crystal, space group, method, remark, result
rhombohedral Sr3GeN3, "R-3, no. 148", r2SCAN+SOC, -, "volume of the unit cell (hexagonal axes, Z = 6) 794.8 Å³; volume per atom 18.92 Å³"
cubic nickel tin oxide Ni2SnO4, "Fd-3m, no. 227", hybrid DFT (HSE06), not the ground state, volume of the unit cell 621.9 Å³; number of formula units Z 8
monoclinic Ca-In-Bi compound CaIn4Bi2, "C2/m, no. 12", hybrid DFT (HSE06), -, volume of the unit cell (14 atoms) 397.2 Å³
triclinic Ag4C2S5O, "P1, no. 1", HSEsol, -, volume of the unit cell 240.9 Å³; number of atoms in the cell 12; volume per atom 20.08 Å³
orthorhombic zinc beryllium oxide Zn2BeO3, "Imm2, no. 44", DFT (r2SCAN), -, volume of the unit cell 119.3 Å³; number of atoms in the cell 12; volume per atom 9.940 Å³
cementite-type Pd3P, -, MACE-MPA-0 (machine-learned potential), -, volume of the unit cell (Z = 4) 239.7 Å³
monoclinic Gd4N2S3, "C2/m, no. 12", DFT (r2SCAN), -, volume of the unit cell (Z = 2) 394.7 Å³; volume per atom 21.93 Å³
tetragonal ordered Si0.5Ge0.5, "I-4m2, no. 119", DFT (LDA), -, volume of the unit cell 65.28 Å³; number of atoms in the cell 4; volume per atom 16.32 Å³